Simulation summary

With HSE06, we obtain for LiBaB3O6 (space group C2221) a theoretical smallest direct gap of 5.82 eV. With r2SCAN, we obtain for Ni5Pd2Pt5 (space group C2/m) a cell volume per atom of 13 A^3/atom.